At the GGA-PBEsol level, Fe₇Al₈ (C222₁) shows a unit cell volume of 767.4 Å³ and a number of formula units Z of 4.
At the r2SCAN meta-GGA level, Li₂CaO₂ (P3̄m1) shows a unit cell volume of 52.10 Å³ and a number of formula units Z of 1.
According to SevenNet-l3i5 (machine-learned potential), Mg₂SnGeO₆ (C2/m) has a unit cell volume of 208.4 Å³ and a number of formula units Z of 2.
At the PBE+D3(BJ) level, AuBiSeTe (R3m) shows a unit cell volume (hexagonal axes) of 384.9 Å³ and a number of formula units Z of 3.
At the PET-OMat-S+D3(BJ) (machine-learned potential) level, BaCaPCl (R3m) shows a unit cell volume (hexagonal axes, 12 atoms) of 354.1 Å³ and a volume per atom of 29.50 Å³.
According to PET-OMAD-S+D3(BJ) (machine-learned potential), indium(III) bromide (P2₁/c) has a unit cell volume (Z = 4) of 492.0 Å³.
According to r2SCAN meta-GGA, Cr₅Co₃P₄ (Pm) has a unit cell volume of 141.1 Å³ and a number of formula units Z of 1.
At the GGA-PBEsol level, V2CS (P63/mmc) shows a unit cell volume of 87.23 Å³ and a number of formula units Z of 2.